DFT results

compound & space group & system & method & remark & result \\
\hline
K$_{3}$ClF$_{2}$ & Immm & - & r2SCAN+rVV10 & - & hole effective mass along the a axis 0.87 m_e; hole effective mass along b 12 m_e \\
Bi$_{2}$Sb$_{2}$Te$_{3}$ & R-3m & - & r2SCAN+rVV10 & - & L* 88; a* value 0.00; b* value -1; CIELAB chroma C* 1 \\
La$_{2}$ScSbTe$_{6}$ & Cm & - & r2SCAN+D3(BJ) & - & lowest Γ-point phonon frequency excluding acoustic modes (imaginary reported as negative) 36.36 1/cm \\
TaWMo$_{2}$Co$_{12}$ & P-6m2 & biaxially strained by -2% in the (0001) plane & MACE-MPA-0 (machine-learned potential) & - & E(ε) − E(0) 15.10 meV per atom; average of the two in-plane principal stresses (tension taken as positive) -10.78 GPa \\
Ca$_{4}$RuIr$_{2}$ & C2/m & - & DFT-r2SCAN & - & electric field gradient (EFG) V$_{zz}$ at ruthenium nuclei 8.76 ×10²¹ V/m²; ruthenium electric field gradient (EFG) asymmetry parameter 0.01; Ru quadrupolar coupling constant C$_{Q}$ (absolute value) 97.5 MHz; highest ν$_{NQR}$(Ru) 29.2 MHz \\
LaFe$_{2}$B$_{6}$ & Immm & - & DFT-r2SCAN & - & bulk modulus B$_{0}$ 193 GPa \\
Ti$_{2}$Pt$_{2}$GaSb & I-42d & - & PET-OMat-S (machine-learned potential) & without LO-TO splitting & highest Γ-point phonon frequency 276 1/cm \\
TiNbCAs & P63mc & - & DFT-PBEsol & without LO-TO splitting & highest Γ-point phonon frequency 609 1/cm \\
C$_{7}$H$_{8}$N$_{4}$S & P2$_{1}$ & at p = 2 GPa & evGW@r2SCAN & - & calculated E$_{gap}$ 5.0 eV \\
antiperovskite Mg$_{3}$NAs & - & - & DFT-HSE06 & - & lattice parameter a 4.198 angstrom; ρ 3.632 g/cm^3; mean nearest-neighbour distance 2.273 angstrom; shortest As nearest-neighbour distance 2.969 angstrom; longest As–neighbour distance in the first coordination sphere 2.969 angstrom \\
Mg$_{3}$PtGa$_{3}$ & C2/m & - & DFT-r2SCAN & - & absorption cross section per unit volume of a small sphere in water from 400 to 700 nm 12 μm²/μm³; absorption cross section per unit volume of a small sphere in water from 700 to 1350 nm 3.4 μm²/μm³ \\
NaLaFeWO6 & P21 & - & r2SCAN+U & - & magnitude of the Fe spin magnetic moment with spin-orbit coupling 3.42 μB \\